First-principles data

PbCdSe2 (Cm)
functional: PBEsol
unit-cell volume: 605.5 Å³
number of atoms in the cell: 24

CuAl3 (C2/m)
functional: PBEsol
unit-cell volume (8 atoms): 117.9 Å³
volume per atom: 14.74 Å³

orthorhombic CdSrRaSb₂ (Cmc2₁, orthorhombic)
functional: HSE06
unit-cell volume (Z = 4): 735.3 Å³
volume per atom: 36.77 Å³

monoclinic Ho₄B₆O₁₅ (C2/c, monoclinic)
functional: r²SCAN
unit-cell volume (Z = 4): 938.0 Å³

BaCaSnBi (Pmmm)
functional: r²SCAN
unit-cell volume (Z = 1): 136.0 Å³

hexagonal HfO (hafnium(II) oxide) (P6̄2m, hexagonal)
functional: PBEsol
unit-cell volume (Z = 3): 73.50 Å³

tetragonal Al₂CuTi₂ (I4mm, tetragonal)
functional: r²SCAN
unit-cell volume (Z = 2): 149.7 Å³
volume per atom: 14.97 Å³

hexagonal Al₆MnSi₂ (P6̄2m, hexagonal)
functional: SevenNet-0 (machine-learned potential)
unit-cell volume (Z = 1): 139.4 Å³

ZrSiO4 (Cmmm)
functional: LDA
unit-cell volume (Z = 2): 120.1 Å³

trigonal CSe₂ (carbon diselenide) (P3̄m1, trigonal)
functional: LDA
unit-cell volume: 47.00 Å³
number of atoms in the cell: 3

monoclinic Ag₂Te₂S (C2/m, monoclinic)
functional: r2SCAN+rVV10
unit-cell volume: 535.0 Å³
number of formula units Z: 4

orthorhombic Ru₂N (Pnnm, orthorhombic)
functional: PET-MAD-S 1.6 (machine-learned potential)
unit-cell volume: 69.28 Å³
number of atoms in the cell: 6
volume per atom: 11.55 Å³

rhombohedral KBS₂ (potassium metathioborate) (R3̄c, rhombohedral)
functional: PET-OMat-S+D3(BJ) (machine-learned potential)
unit-cell volume (hexagonal axes): 1733 Å³
number of atoms in the cell: 72

tetragonal CuNi₂Zr (I4/mmm, tetragonal)
functional: MACE-MPA-0 (machine-learned potential)
unit-cell volume: 110.3 Å³
number of formula units Z: 2
volume per atom: 13.78 Å³

trigonal ScGa₂InN₄ (P3m1, trigonal)
functional: PET-MAD-S 1.6 (machine-learned potential)
unit-cell volume: 105.3 Å³
number of formula units Z: 1

rhombohedral GaYN₂ (R3̄m, rhombohedral)
functional: MACE-MPA-0 (machine-learned potential)
unit-cell volume (hexagonal axes): 146.1 Å³
number of atoms in the cell: 12

rhombohedral Zn₃BeMg₂ (R3̄m, rhombohedral)
functional: r²SCAN
unit-cell volume (hexagonal axes, 18 atoms): 268.6 Å³

orthorhombic RuNb₂ (Fmmm, orthorhombic)
functional: SevenNet-0 (machine-learned potential)
unit-cell volume (Z = 4): 204.0 Å³

tetragonal SnIn₂Zr₅ (I4/mmm, tetragonal)
functional: PBEsol
unit-cell volume: 342.7 Å³
number of atoms in the cell: 16
volume per atom: 21.42 Å³

CdBe4Te5 (I-4)
functional: HSEsol
unit-cell volume: 477.8 Å³
number of formula units Z: 2

rhombohedral NiTeS₂ (R3̄m, rhombohedral)
functional: PBEsol
unit-cell volume (hexagonal axes, Z = 3): 228.9 Å³

triclinic NiBF₆ (P1̄, triclinic)
functional: r2SCAN+U
unit-cell volume (48 atoms): 603.4 Å³

tetragonal CdSnSeTe (P4mm, tetragonal)
functional: r²SCAN
unit-cell volume: 113.1 Å³
number of atoms in the cell: 4

cubic InAu₂Mg (Fm3̄m, cubic)
functional: PBEsol
unit-cell volume: 293.0 Å³
number of atoms in the cell: 16

trigonal ZnCo₃Mn₂ (P3̄m1, trigonal)
functional: SOGGA
unit-cell volume (12 atoms): 130.7 Å³

Y3O (P6322)
functional: PBEsol
unit-cell volume: 178.9 Å³
number of atoms in the cell: 8

Zr2SbP (P63/mmc)
functional: r²SCAN
unit-cell volume: 170.6 Å³
number of formula units Z: 2

monoclinic Al₂GaIn₂P₃Sb₂ (Cm, monoclinic)
functional: HSE06
unit-cell volume: 512.3 Å³
number of atoms in the cell: 20
volume per atom: 25.61 Å³

orthorhombic MoN (molybdenum mononitride) (Cmcm, orthorhombic)
functional: PET-OMat-S (machine-learned potential)
unit-cell volume: 161.4 Å³
number of atoms in the cell: 16
volume per atom: 10.09 Å³

orthorhombic CuKF₅ (Immm, orthorhombic)
functional: r²SCAN
unit-cell volume (14 atoms): 194.9 Å³

Cs2ZnCl5 (P4/mmm)
functional: MS-B86bl
unit-cell volume (8 atoms): 300.7 Å³

tetragonal Ag₅Cu (P4/mmm, tetragonal)
functional: r²SCAN
unit-cell volume (Z = 1): 97.92 Å³
volume per atom: 16.32 Å³